Calculated properties

GFN1-xTB (tight binding) run on corundum-type Ti2O3 (R-3c), In substituting for Ti, 1 in 16 finished: density of states within about 0.4 eV of the Fermi level = 1.349 states/eV per atom
PBEsol run on Mn3Al2B2 (Cmmm), spins alternating (001) planes finished: density of states within about 0.4 eV of the Fermi level = 0.698 states/eV per atom, largest spin moment on one atom = 1.370 μB, energy relative to the ferromagnetic start = 24.74 meV per Mn atom
r2SCAN+rVV10 run on Cu1 Fe1 Pd1 Pt1 (F222) finished: density of states within about 0.4 eV of the Fermi level = 0.395 states/eV per atom, spin polarisation near the Fermi level = -39.29 %, largest spin moment on one atom = 3.457 μB
N12 run on Ag3 Pd1 Sb4 Sr2 (P-4m2) finished: density of states within about 0.4 eV of the Fermi level = 0.367 states/eV per atom
HSE06+D3(BJ) run on Hf1 Se8 Ta1 Zr2 (C2/m), point defect P_Se (site 4 of 4), substituted fraction x = 1/16 finished: density of states within about 0.4 eV of the Fermi level = 0.233 states/eV per atom
rVV10 run on NbW3Se5Te3 (P3m1), +3% uniaxial strain along [0001] finished: density of states within about 0.4 eV of the Fermi level = 0.299 states/eV per atom, energy relative to the unstrained cell = 3.036 meV/atom, uniaxial stress, positive in tension = 1.243 GPa
PBEsol run on Ti3CoPd2 (P4/mmm), neutral Ti-on-Pd antisite, 24-atom cell finished: density of states within about 0.4 eV of the Fermi level = 1.236 states/eV per atom, largest spin moment on one atom = 0.000 μB
MGGAC run on As1 Cu2 La1 P1 (Fmm2) finished: density of states within about 0.4 eV of the Fermi level = 0.366 states/eV per atom
PBEsol run on C1 N2 Nb1 Ta2 (Cm), point defect W_Ta (site 2 of 4), substituted fraction x = 1/12 finished: density of states within about 0.4 eV of the Fermi level = 0.377 states/eV per atom
r²SCAN run on Co2 Pt1 (I4/mmm) finished: density of states within about 0.4 eV of the Fermi level = 0.866 states/eV per atom, spin polarisation near the Fermi level = -64.18 %, largest spin moment on one atom = 1.950 μB
r2SCAN+rVV10 run on Mg3 N3 W1 (Cmcm) finished: density of states within about 0.4 eV of the Fermi level = 0.073 states/eV per atom
r2SCAN+rVV10 run on O3 Pb1 V1 (Pnma), same cell size and shape as CaVO3 (remark: doubtful) finished: density of states within about 0.4 eV of the Fermi level = 0.350 states/eV per atom
PBEsol run on LaCuO3 (R-3c), Lu substituting for La, 1 in 8 finished: density of states within about 0.4 eV of the Fermi level = 0.277 states/eV per atom
r²SCAN run on La3 Mg4 Sc1 (P4/mmm), neutral point defect V_Mg (9-fold site), supercell size: 32 atoms finished: density of states within about 0.4 eV of the Fermi level = 1.079 states/eV per atom
OFR2 run on La6BiPSe4 (C2/m) finished: density of states within about 0.4 eV of the Fermi level = 0.515 states/eV per atom
HSE06 run on Au3 Bi1 In1 Sb1 (Cmmm), superlattice period 1 + 1 finished: density of states within about 0.4 eV of the Fermi level = 0.388 states/eV per atom